Simulation summary

[r2SCAN] Zn4CoSc5 in P4/mmm, tetragonal: mean interband ε2 from 800 to 2500 nm = 14